Computed values

NiZnP₂S₆ (C2, no. 5)
functional: r2SCAN+rVV10
barrier height for layer gliding: 1.23 meV/Å^2